First-principles data

DFT (PBE) predicts that KCu3S2 [R-3m] has a unit cell volume (hexagonal axes) of 466.9 Å³, a number of formula units Z of 3 and a volume per atom of 25.94 Å³.

DFT (PBEsol) predicts that TaNb [No. 25] has a unit cell volume of 140.8 Å³ and a number of atoms in the cell of 8.

vdW-DF-cx gives SZO (SrZrO3) [No. 74] a unit cell volume (20 atoms) of 278.3 Å³.

r2SCAN+rVV10 gives 1T-titanium ditelluride a unit cell volume of 81.93 Å³ and a number of atoms in the cell of 3.